DFT results

crystal  symmetry  method  cell volume (Z = 1) [Å³]
AgGaO2  P3m1  r2SCAN+D4  52.55